According to MACE-MPA-0 (machine-learned potential), Be2CdZnS4 (P3m1) (remark: without LO-TO splitting) has a highest phonon wavenumber at q = 0 (without LO–TO splitting) of 558 cm-1.
At the LAK level, uvarovite (Ca₃Cr₂Si₃O₁₂) shows a formation energy of -3.12 eV/atom. In experiments on Ca3Cr2Si3O12 (Ia-3d), the formation enthalpy is -6034.6 kJ/mol (uvarovite, 298 K).